When Ac2MgSiO6 in Fm-3m is calculated with PBE0, the bandgap calculated with the PBE0 hybrid functional is 6.31 eV.